First-principles data

HgAg2SiSe4 (space group I-42m) by r²SCAN+rVV10 shifted to the HSE06 gap -> refractive index extrapolated to infinite wavelength 2.85, high-frequency dielectric constant 8.14, RI at 589 nm 3.13, long-wavelength Δn 0.076, double refraction for 589 nm light 0.123, photon energy at which the direct absorption coefficient reaches 1 μm⁻¹ 1.02 eV
C12H10N6 (space group P-1) by r²SCAN+rVV10 shifted to the HSE06 gap -> refractive index extrapolated to infinite wavelength 1.88, high-frequency dielectric constant 3.55, RI at 589 nm 1.97, long-wavelength Δn 0.579, double refraction for 589 nm light 0.705, Abbe number V_d 11
CaGeS3O12 (space group R3c) by r²SCAN shifted to the HSE06 gap -> refractive index extrapolated to infinite wavelength 1.60, high-frequency dielectric constant 2.57, RI at 589 nm 1.62, long-wavelength Δn 0.000, double refraction for 589 nm light 0.000, Abbe number V_d 66
IrPTe (space group Pbca) by r²SCAN shifted to the HSE06 gap -> refractive index extrapolated to infinite wavelength 3.95, high-frequency dielectric constant 15.6, RI at 589 nm 4.78, long-wavelength Δn 0.364, double refraction for 589 nm light 0.512, photon energy at which the direct absorption coefficient reaches 1 μm⁻¹ 1.74 eV
CrGaIn2Cl6 (space group R-3) by r²SCAN+U+rVV10 shifted to the HSE06 gap -> refractive index extrapolated to infinite wavelength 2.20, high-frequency dielectric constant 4.82, RI at 589 nm 2.35, long-wavelength Δn 0.004, double refraction for 589 nm light 0.008, photon energy at which the direct absorption coefficient reaches 1 μm⁻¹ 2.82 eV
BiNaPo2 (space group R-3m) by r²SCAN+rVV10 shifted to the HSE06 gap -> refractive index extrapolated to infinite wavelength 4.22, high-frequency dielectric constant 17.8, RI at 589 nm 5.49, long-wavelength Δn 0.530, double refraction for 589 nm light 0.628, photon energy at which the direct absorption coefficient reaches 1 μm⁻¹ 1.04 eV
ZrHfN2I2 (space group Pmm2) by r²SCAN+rVV10 shifted to the HSE06 gap -> refractive index extrapolated to infinite wavelength 2.42, high-frequency dielectric constant 5.84, RI at 589 nm 2.56, long-wavelength Δn 0.273, double refraction for 589 nm light 0.361, photon energy at which the direct absorption coefficient reaches 1 μm⁻¹ 2.60 eV
ULi7O6 (space group R3) by r²SCAN+U shifted to the HSE06 gap -> refractive index extrapolated to infinite wavelength 1.79, high-frequency dielectric constant 3.20, RI at 589 nm 1.82, long-wavelength Δn 0.045, double refraction for 589 nm light 0.048, Abbe number V_d 39
SnIn2O5 (space group Pnma) by r²SCAN shifted to the HSE06 gap -> refractive index extrapolated to infinite wavelength 2.01, high-frequency dielectric constant 4.06, RI at 589 nm 2.08, long-wavelength Δn 0.033, double refraction for 589 nm light 0.033, photon energy at which the direct absorption coefficient reaches 1 μm⁻¹ 3.04 eV
C12H18CdN2O6 (space group C2/c) by r²SCAN+rVV10 shifted to the HSE06 gap -> refractive index extrapolated to infinite wavelength 1.69, high-frequency dielectric constant 2.86, RI at 589 nm 1.72, long-wavelength Δn 0.221, double refraction for 589 nm light 0.263, Abbe number V_d 27
Mn3Li5O8 (space group P1) by r²SCAN+U shifted to the HSE06 gap -> refractive index extrapolated to infinite wavelength 2.17, high-frequency dielectric constant 4.70, RI at 589 nm 2.26, long-wavelength Δn 0.190, double refraction for 589 nm light 0.216, photon energy at which the direct absorption coefficient reaches 1 μm⁻¹ 2.88 eV
TaMnMg2O6 (space group P1) by r²SCAN+U shifted to the HSE06 gap -> refractive index extrapolated to infinite wavelength 2.05, high-frequency dielectric constant 4.19, RI at 589 nm 2.12, long-wavelength Δn 0.142, double refraction for 589 nm light 0.173, photon energy at which the direct absorption coefficient reaches 1 μm⁻¹ 2.90 eV
TiZnBi2O6 (space group P4mm) by r²SCAN shifted to the HSE06 gap -> refractive index extrapolated to infinite wavelength 2.36, high-frequency dielectric constant 5.55, RI at 589 nm 2.47, long-wavelength Δn 0.122, double refraction for 589 nm light 0.155, Abbe number V_d 16
RbLiThSe3 (space group Cmcm) by r²SCAN+rVV10 shifted to the HSE06 gap -> refractive index extrapolated to infinite wavelength 2.28, high-frequency dielectric constant 5.21, RI at 589 nm 2.42, long-wavelength Δn 0.181, double refraction for 589 nm light 0.235, Abbe number V_d 11
Mo2ZnBa3O9 (space group C2) by r²SCAN+U shifted to the HSE06 gap -> refractive index extrapolated to infinite wavelength 2.39, high-frequency dielectric constant 5.70, RI at 589 nm 2.05, long-wavelength Δn 0.047, double refraction for 589 nm light 1.017, photon energy at which the direct absorption coefficient reaches 1 μm⁻¹ 1.87 eV
InBiCaBr6 (space group P-31c) by r²SCAN+rVV10 shifted to the HSE06 gap -> refractive index extrapolated to infinite wavelength 2.11, high-frequency dielectric constant 4.45, RI at 589 nm 2.25, long-wavelength Δn 0.003, double refraction for 589 nm light 0.004, Abbe number V_d 9.4
BiAtCl2 (space group C2/m) by r²SCAN+rVV10 shifted to the HSE06 gap -> refractive index extrapolated to infinite wavelength 2.37, high-frequency dielectric constant 5.61, RI at 589 nm 2.56, long-wavelength Δn 0.363, double refraction for 589 nm light 0.511, Abbe number V_d 8.6
Pb4RaSe5 (space group Immm) by r²SCAN shifted to the HSE06 gap + SOC -> refractive index extrapolated to infinite wavelength 3.81, high-frequency dielectric constant 14.5, RI at 589 nm 4.73, long-wavelength Δn 0.181, double refraction for 589 nm light 0.205, photon energy at which the direct absorption coefficient reaches 1 μm⁻¹ 0.95 eV
LaAcPa2O8 (space group I-4m2) by r²SCAN shifted to the HSE06 gap -> refractive index extrapolated to infinite wavelength 2.16, high-frequency dielectric constant 4.68, RI at 589 nm 2.22, long-wavelength Δn 0.015, double refraction for 589 nm light 0.019, Abbe number V_d 28
clinocervantite (SbO2) by r²SCAN shifted to the HSE06 gap -> refractive index extrapolated to infinite wavelength 2.14, high-frequency dielectric constant 4.56, RI at 589 nm 2.20, long-wavelength Δn 0.122, double refraction for 589 nm light 0.138, Abbe number V_d 24; vs expt.: SbO2 (phase not stated): refractive index = 2 (at 589 nm, 298 K)
EuKAsO4 (space group P21/m) by r²SCAN shifted to the HSE06 gap -> refractive index extrapolated to infinite wavelength 1.74, high-frequency dielectric constant 3.01, RI at 589 nm 1.91, long-wavelength Δn 0.065, double refraction for 589 nm light 0.120, photon energy at which the direct absorption coefficient reaches 1 μm⁻¹ 2.18 eV
CoZnSrF6 (space group P-31c) by r²SCAN+U shifted to the HSE06 gap -> refractive index extrapolated to infinite wavelength 1.47, high-frequency dielectric constant 2.16, RI at 589 nm 1.48, long-wavelength Δn 0.013, double refraction for 589 nm light 0.013, Abbe number V_d 82
V4O7F5 (space group P1) by r²SCAN+U shifted to the HSE06 gap -> refractive index extrapolated to infinite wavelength 2.14, high-frequency dielectric constant 4.57, RI at 589 nm 2.28, long-wavelength Δn 0.167, double refraction for 589 nm light 0.262, photon energy at which the direct absorption coefficient reaches 1 μm⁻¹ 2.54 eV